AgAlSeS in Cc by a thermal average over PBEsol's bands (fitted to HSE06's, with spin-orbit coupling) => holes' conductivity mass on HSE06's bands 1.276 mₑ